{"compound": "GeWTe3", "space_group": "P1", "method": "r2SCAN+rVV10", "conventional cell volume [Å³]": 1637, "number of formula units Z": 12, "volume per atom [Å³]": 27.28}
{"compound": "NaAuC2", "space_group": "C2/m", "method": "DFT (PBEsol)", "conventional cell volume [Å³]": 143.2, "number of formula units Z": 2}
{"compound": "Si8BSb", "space_group": "I-4", "method": "DFT (r2SCAN)", "conventional cell volume [Å³]": 388.4, "number of formula units Z": 2}
{"compound": "KTi3Bi3Te", "space_group": "Fmm2", "method": "DFT (r2SCAN)", "conventional cell volume [Å³]": 1692, "number of atoms in the cell": 64, "volume per atom [Å³]": 26.43}
{"compound": "ScAg5As", "space_group": "P4/mmm", "method": "DFT (PBEsol)", "conventional cell volume [Å³]": 130.3, "number of atoms in the cell": 7}
{"compound": "full-Heusler NbFe2Al", "method": "LC-ωPBE", "conventional cell volume [Å³]": 194.6, "number of formula units Z": 4}
{"compound": "BaSr2ZnSi2O8", "space_group": "P-3m1", "method": "TM", "conventional cell volume (14 atoms) [Å³]": 184.5, "volume per atom [Å³]": 13.18}
{"compound": "HfNb2O6", "space_group": "I4/mmm", "method": "DFT (LDA)", "conventional cell volume (Z = 2) [Å³]": 181.6}
{"compound": "Mo2TiCrN4", "space_group": "Imma", "method": "DFT (PBEsol)", "conventional cell volume [Å³]": 301.1, "number of atoms in the cell": 32}
{"compound": "Ni2Ga2O5", "space_group": "P4/mmm", "method": "r2SCAN+U", "conventional cell volume (Z = 1) [Å³]": 113.8}
{"compound": "AgCd2AlSe4", "space_group": "Pmn2_1", "method": "HSE06+D3", "conventional cell volume (Z = 2) [Å³]": 411.0}
{"compound": "NaInO2", "space_group": "P63/mmc", "method": "PET-MAD-S 1.6 (machine-learned potential)", "conventional cell volume (Z = 2) [Å³]": 121.1}
{"compound": "Cu2PSe4", "space_group": "I-42m", "method": "DFT (r2SCAN)", "conventional cell volume [Å³]": 315.1, "number of atoms in the cell": 14}
{"compound": "WNb", "space_group": "Fd-3m", "method": "DFT (PBEsol)", "conventional cell volume [Å³]": 262.7, "number of formula units Z": 8, "volume per atom [Å³]": 16.42}
{"compound": "PtPd2NiSi4", "space_group": "Pm", "method": "MACE-MPA-0 (machine-learned potential)", "conventional cell volume [Å³]": 113.9, "number of formula units Z": 1, "volume per atom [Å³]": 14.24}
{"compound": "WC-type zirconium monotelluride", "method": "MACE-MPA-0 (machine-learned potential)", "conventional cell volume (2 atoms) [Å³]": 46.88, "volume per atom [Å³]": 23.44}
{"compound": "ordered Hg0.75Cd0.25Te0.5S0.5", "space_group": "C2", "method": "r2SCAN+rVV10", "conventional cell volume (16 atoms) [Å³]": 475.8, "volume per atom [Å³]": 29.74}
{"compound": "LiCuClBr", "space_group": "P3m1", "method": "PET-MAD-S 1.6 (machine-learned potential)", "conventional cell volume (Z = 1) [Å³]": 85.63}
{"compound": "Pb3Sn3S4Se2", "space_group": "P3m1", "method": "N12", "conventional cell volume [Å³]": 313.8, "number of atoms in the cell": 12, "volume per atom [Å³]": 26.15}
{"compound": "K5AgSe3", "space_group": "P-62m", "method": "DFT (LDA)", "conventional cell volume (Z = 1) [Å³]": 301.5}
{"compound": "LaRhN", "space_group": "P4_2/mmc", "method": "DFT (r2SCAN)", "conventional cell volume (6 atoms) [Å³]": 108.0}
{"compound": "Ni3BP", "space_group": "Cmcm", "method": "DFT (PBE)", "conventional cell volume (Z = 4) [Å³]": 207.2, "volume per atom [Å³]": 10.36}
{"compound": "TaSi5C6", "space_group": "P3m1", "method": "WC", "conventional cell volume [Å³]": 133.4, "number of atoms in the cell": 12, "volume per atom [Å³]": 11.12}
{"compound": "CeFe2P2", "space_group": "I4/mmm", "method": "DFT (PBE)", "conventional cell volume [Å³]": 148.3, "number of formula units Z": 2}